Computed values

Crystal  Space group  Theory  Remark  Mean altermagnetic splitting in HSE06 [eV]
orthorhombic perovskite sodium manganese trifluoride  -  a study of an altermagnet's splitting in HSE06 (with r²SCAN+U+rVV10's k-mesh correction)  -  0.002
orthorhombic CuFe<sub>2</sub>VS<sub>4</sub>  No. 42  a test of r²SCAN+rVV10's magnetic order (no splitting calculated)  -  0.000
monoclinic LiY<sub>5</sub>Mo<sub>2</sub>O<sub>12</sub>  No. 8  a test of r²SCAN+U's magnetic order (no splitting calculated)  -  0.000
tetragonal FeReO<sub>4</sub>  No. 109  a test of r²SCAN+U's magnetic order (no splitting calculated)  -  0.000
orthorhombic SrCo(AsO<sub>4</sub>)(OH)  No. 19  a study of an altermagnet's splitting in HSE06 (with r²SCAN+U's k-mesh correction)  from a coarse k-mesh  0.006
KNiRuF7  Imma  a study of an altermagnet's splitting in HSE06 (with r²SCAN's k-mesh correction)  from a coarse k-mesh  0.031
monoclinic cobalt hydroxyphosphate  No. 9  a study of an altermagnet's splitting in HSE06 (with r²SCAN's k-mesh correction)  from a coarse k-mesh  0.078
barium nickel oxide (BaNiO₂)  #122  a study of an altermagnet's splitting in HSE06 (with r²SCAN+U's k-mesh correction)  from a coarse k-mesh  0.051
monoclinic copper(II) chloride  No. 14  a test of r²SCAN's magnetic order (no splitting calculated)  -  0.000